Calculated properties

- MnOCl in P21/m: r2SCAN+U+rVV10 O quadrupolar coupling constant C<sub>Q</sub> (absolute value) 3.12 MHz, position of the highest-frequency peak in the oxygen NQR spectrum 0.878 MHz, chlorine electric field gradient (V<sub>zz</sub>) -10.3 ×10²¹ V/m², Cl-site field-gradient asymmetry parameter 0.98, Cl quadrupolar coupling constant C<sub>Q</sub> (absolute value) 20.3 MHz, position of the highest-frequency peak in the chlorine NQR spectrum 11.7 MHz
- Fe<sub>5</sub>O(PO<sub>4</sub>)<sub>3</sub> in P-1: r2SCAN+U magnetization M 0.0 μB/atom
- Cs<sub>2</sub>Zn<sub>3</sub>GeP<sub>4</sub> in C222: r2SCAN+rVV10 energy above hull (E<sub>hull</sub>) 9 meV atom⁻¹, cohesive energy 2.92 eV atom⁻¹, ρ<sub>calc</sub> 4.60 g/cm³
- C<sub>5</sub>FeO<sub>5</sub> in C2/c, -2.4% biaxial strain parallel to (100): r2SCAN+rVV10 energy relative to the unstrained structure 1.363 meV atom⁻¹, mean in-plane stress σ<sub>∥</sub> (positive = tensile) -0.681 GPa